Ti₄ZnPd [Cmmm] by PET-OMat-S (machine-learned potential) => unit-cell volume (12 atoms) 196.1 Å³